Q: What does SevenNet-l3i5 (machine-learned potential) give for HfZrC (P3m1)?
A: The cell volume (Z = 1) is 52.10 Å³.

Task: estimate the LDA result for Mg₂ScAg (P4mm).
Answer: cell volume (4 atoms) 78.14 Å³